Formula & Space group & System & Theory & Remark & Enthalpy of solution at saturation [eV] & Volume change ΔV [Å³ per solute atom] \\
\hline
Cu2MnAl Heusler alloy & Fm-3m & dilute Ge solute & r²SCAN & it replaces Al & 0.53 & 1.2 \\